Calculated properties

MgZr3N in Pm-3m, (110) surface / DFT-r2SCAN / E_surf 2.0 J m-2
(1 0 1)-oriented Ga3Ta surface in I4/mmm / DFT-r2SCAN / E_surf 1.4 J m-2
(1 0 1)-oriented CuAg2AsSe4 surface in I-4 / DFT-r2SCAN / E_surf 0.3 J m-2
(2 1 3)-oriented ScCu3S4 surface in I-42m / DFT-r2SCAN / E_surf 0.4 J m-2
(0 0 1)-oriented RuPSe surface in P2_1/c, top layer P, then Se / DFT-r2SCAN / E_surf 0.9 J m-2
CsIBr2 in R-3m, (11-20) surface, 6.4 Å film / vdW-DF3-opt1 / E_surf 0.2 J m-2
(1 0 0)-oriented CuPtCo surface in I4mm, t_film = 5.3 Å / EAM (force field) / E_surf 2.4 J m-2
(0 0 1)-oriented FeB-type CuLa surface / r2SCAN+rVV10 / E_surf 1.2 J m-2
(1 0 1)-oriented stannite HgCu2GeS4 surface, top layer half a layer of Hg, then S / DFT-r2SCAN / E_surf 0.5 J m-2
chalcopyrite ZnSiAs2 in I-42d, (110) surface / r2SCAN+rVV10 / E_surf 0.9 J m-2
(1 1 1)-oriented TiCo2Ge surface in Fm-3m, top layer half a layer of Ti, then Co / DFT-r2SCAN / E_surf 2.8 J m-2
(1 0 0)-oriented HgMgSr2P2F2 surface in P-4m2 / r2SCAN+rVV10 / E_surf 1.0 J m-2
(10-11)-oriented Pd3Rh2 surface in R-3m, t_film = 9.4 Å / DFT-r2SCAN / E_surf 2.0 J m-2
Pt2IrSe4 in R-3m, (0001) surface / r2SCAN+rVV10 / E_surf 0.4 J m-2
SnGeTe2 in R3m, (0001) surface / DFT-r2SCAN / E_surf 0.0 J m-2
(2 1 1)-oriented Os3Ge7 surface in Im-3m / DFT-r2SCAN / E_surf 1.2 J m-2
K2Mo3O10 in C2/c, (201) surface / DFT-r2SCAN / E_surf 0.3 J m-2
(1 1 0)-oriented ZnAu2Ti surface in Fm-3m, top layer ZnAu2Ti, then ZnAu2Ti / DFT-r2SCAN / E_surf 1.4 J m-2
(0 1 0)-oriented CdS2 surface in Pnnm / r2SCAN+rVV10 / E_surf 0.5 J m-2
(1 0 -1)-oriented ZnNi2Fe5Sb16 surface in P2/m / DFT-r2SCAN / E_surf 0.8 J m-2
(0 1 0)-oriented MoNbO4 surface in Cmmm / DFT-r2SCAN / E_surf 0.9 J m-2
(2 0 1)-oriented LuB4 surface in P4/mbm / r2SCAN+rVV10 / E_surf 2.3 J m-2
(1 1 0)-oriented TaAs surface in I4_1md / DFT-r2SCAN / E_surf 2.0 J m-2
Nb2CoNi3 in P63/mmc, (10-10) surface, 8.2 Å film / DFT-PBEsol / E_surf 2.7 J m-2
(01-15)-oriented AlBe4CuO6 surface in R-3m / r2SCAN+U (remark: may be polar) / E_surf 1.7 J m-2
NiPS in Pca21, (100) surface, 10.9 Å film / r2SCAN+rVV10 / E_surf 0.7 J m-2
(2 0 1)-oriented AlNi4Ho surface in Cmmm, NM calculation / DFT-r2SCAN / E_surf 2.0 J m-2
(10-11)-oriented In3Pt2Sc3 surface in P-62m / DFT-r2SCAN / E_surf 1.4 J m-2
TaPd3 in P21/m, (001) surface, 9.0 Å film / HISS (remark: doubtful: it includes the strain energy of another functional's geometry) / E_surf 2.0 J m-2
(0001)-oriented Th2CBr2 surface in R-3m / r2SCAN+rVV10 / E_surf 0.1 J m-2
SrAu2Al in Pnma, (101) surface, ending in Au over Sr and Au / DFT-r2SCAN / E_surf 0.9 J m-2
(1 2 1)-oriented perovskite LuLaO3 surface / DFT-r2SCAN / E_surf 1.2 J m-2